First-principles data

Compound; Space group; Case; Functional; Remark; Result; measured
Ti; Cmcm; (010) surface, ending in Ti over Ti and Ti; DFT (r2SCAN); -; surface energy 2.21 J/m2; Ti (phase not stated): mean surface energy = 1.69 J/m² (solid-vapor, at the melting point)
Al4AuNiPd2; R-3m; -; DFT (r2SCAN); -; "3p orbital population per Al atom (occupied states) 2.3; aluminum 3p band centre (filled states only, Fermi level at zero) -4.58 eV"; -
In0.5Al0.5As/In0.5Al0.5As0.625Sb0.375 on In0.5Al0.5As0.625Sb0.375(001); -; -; HSE06 + SOC; -; "CBO (In0.5Al0.5As0.625Sb0.375 relative to In0.5Al0.5As) 0.160 eV; VBO (In0.5Al0.5As relative to In0.5Al0.5As0.625Sb0.375) -0.216 eV; calculated bandgap of In0.5Al0.5As 1.10 eV; calculated bandgap of In0.5Al0.5As0.625Sb0.375 1.05 eV"; -
K2MgPa2Se6; C2/m; -; r²SCAN+rVV10; -; heat of formation -1.59 eV atom⁻¹; -
AgCuO4Pt; Imma; -; r²SCAN+U; -; "bare plasma frequency ω_pl 1.50 eV; √⟨v_F²⟩ 1.96 ×10⁵ m/s; ρ·λ 44.9 ×10⁻¹⁶ Ω m²; lowest plasma frequency ω_p 1.06 eV; max. plasma freq. 1.82 eV; resistivity–mean free path product along the best axis 32.1 ×10⁻¹⁶ Ω m²"; -
Y2Ti2Si3; P21/c; -; DFT (r2SCAN); -; net magnetic moment μ 0.00 μB per atom; -
CuLa2Zn3; Pmm2; -; DFT (r2SCAN); -; "bare plasma frequency ω_pl 3.76 eV; √⟨v_F²⟩ 3.96 ×10⁵ m/s; ρ·λ 15.2 ×10⁻¹⁶ Ω m²; lowest plasma frequency ω_p 3.51 eV; max. plasma freq. 3.95 eV; resistivity–mean free path product along the best axis 13.7 ×10⁻¹⁶ Ω m²"; -
O9SiTi2Y2; C2/m; -; DFT (r2SCAN); "has imaginary modes; without LO-TO splitting"; highest Γ-point phonon frequency 1083 cm-1; -
Ba2Pd6GaB; R-3m; -; DFT (r2SCAN); -; "bare plasma frequency ω_pl 3.14 eV; √⟨v_F²⟩ 4.15 ×10⁵ m/s; ρ·λ 22.5 ×10⁻¹⁶ Ω m²; lowest plasma frequency ω_p 2.74 eV; max. plasma freq. 3.32 eV; resistivity–mean free path product along the best axis 20.9 ×10⁻¹⁶ Ω m²"; -
RhZn2Ga; P21/m; -; DFT (r2SCAN); -; "unit cell dimension a 5.197 angstrom; b lattice parameter 4.133 angstrom; c-axis lattice parameter 5.306 angstrom; ρ 8.974 g/cm³; average nearest-neighbor distance 2.498 angstrom; β (conventional cell) 99.97 °"; -
BiNbO6Sr2; R-3; -; DFT (PBEsol); -; "C13 77.03 GPa; C33 178.1 GPa; C44 26.75 GPa; Poisson's ratio (Hill) 0.368; polycrystalline longitudinal sound velocity 5.234 km s⁻¹; S-wave velocity of the polycrystalline material 2.391 km s⁻¹"; -
Cd4KP3; R-3m; -; r²SCAN shifted to the HSE06 gap; -; "long-wavelength refractive index 3.22; clamped-ion dielectric permittivity ε(∞) 10.4; real part of the complex refractive index at 589 nm 4.07; static electronic birefringence 0.323; birefringence at a wavelength of 589 nm 0.115; direct absorption edge (α = 1 μm⁻¹) 0.69 eV"; -
amorphous Ge13Se47Te30S10; -; -; r²SCAN+rVV10; a learned potential made the glass; "mass density 4.624 g/cm³; modulus of elasticity in tension 17.132 GPa; average coordination number Z 2.330; mean bond length ⟨d⟩ 2.481 angstrom; ΔE_f -0.023 eV atom⁻¹"; -
spinel CdIn2O4; -; -; PBE+D3; -; heat of formation -1.49 eV atom⁻¹; -
a-O0.5714Al0.2857Mg0.1429; -; N interstitial, site average; hybrid DFT (HSE06); "this method missed its lab check; a learned potential made the glass"; "unrelaxed charge transition level from E_VBM, -2 → -1 in the -2 geometry 0.63 eV; energy separation from the vertical -2 → -1 level up to the conduction band edge 4.60 eV; unrelaxed charge transition level from E_VBM, -3 → -2 in the -3 geometry 1.50 eV; energy separation from the vertical -3 → -2 level up to the conduction band edge 3.67 eV"; -
Rh2MnSb; I4/mmm; -; DFT (r2SCAN); -; "per cent change in a-axis length for a unit-cell volume change of 1 per cent 0.37; percent change in lattice parameter c per 1% change in volume 0.26"; -